Simulation summary

r2SCAN+rVV10 run on a-GeAsSe (atomic ratio Ge:As:Se = 31:38:31) (remark: a learned potential made the glass; this method failed its lab check; its conductivities tend to be low) finished: 100 K thermal conductivity by the Allen-Feldman (AF) method = 0.166 W/(m K), 150 K thermal conductivity by the Allen-Feldman (AF) method = 0.178 W/(m K), 200 K thermal conductivity by the Allen-Feldman (AF) method = 0.184 W/(m K), 250 K thermal conductivity by the Allen-Feldman (AF) method = 0.186 W/(m K), 400 K thermal conductivity by the Allen-Feldman (AF) method = 0.189 W/(m K), 500 K thermal conductivity by the Allen-Feldman (AF) method = 0.190 W/(m K)
r²SCAN run on B2CdO6Zn2 (space group #1) finished: convex hull distance ΔE_hull = 32 meV atom⁻¹, atomisation energy per atom = 5.05 eV atom⁻¹, mass density = 4.90 g/cm3
r²SCAN run on VMnRu (space group I4mm) finished: principal EFG component Vzz at the V site = 1.52 ×10²¹ V/m², electric field gradient asymmetry η at the vanadium nucleus = 0.00, V quadrupolar coupling constant CQ (absolute value) = 1.91 MHz, highest V NQR frequency = 0.408 MHz, principal EFG component Vzz at the Mn site = -1.44 ×10²¹ V/m², electric field gradient asymmetry η at the manganese nucleus = 0.00
HSE06 run on trigonal antimony triiodide finished: theoretical minimum vertical gap between the valence and conduction bands = 2.61 eV, theoretical fundamental gap including spin–orbit effects = 2.16 eV, theoretical direct band gap with SOC = 2.26 eV; vs experiment: band gap 2.3 eV, band gap 2.2 eV